Y4MgZn3 (Pmmm) by DFT-r2SCAN -> optical absorption per unit volume of a small spherical particle in water between 400 and 700 nm 17 μm²/μm³, optical absorption per unit volume of a small spherical particle in water between 700 and 1350 nm 6.5 μm²/μm³
As₂GePd₆ (P6̄2m, hexagonal) by DFT-r2SCAN -> mean net atomic charge of Pd from Bader analysis -0.10 e, mean net atomic charge of Ge from Bader analysis 0.47 e, mean net atomic charge of As from Bader analysis 0.05 e